According to r2SCAN+U and HSE06, Ni2CaO4 in C2/c has an εs of 15.